DFT results

* NaPt4Ge2 in P42/mnm: r²SCAN, harmonic r2SCAN phonon entropy Sph(298 K) 273.7 J/(mol K), max. phonon frequency at q = 0 (r2SCAN, without NAC) 238 cm-1, largest imaginary phonon frequency (r2SCAN, given as negative, 0 if none) 0 cm-1, min ω_opt(Γ) (r2SCAN, < 0 if imaginary) 61 cm-1, mean phonon wavenumber at the r²SCAN level 134 cm-1, r2SCAN ZPE 25.0 meV/atom
* TaWMo in I4mm: r2SCAN meta-GGA energy above the convex hull 7 meV/atom, crystal binding energy relative to isolated atoms 7.34 eV per atom, electronic density of states at the Fermi level N(EF) 0.36 per eV per atom, band value of the electronic specific heat coefficient 2.52 mJ/(mol K²), density ρ 15.56 g/cc, SOC-corrected formation energy -0.153 eV per atom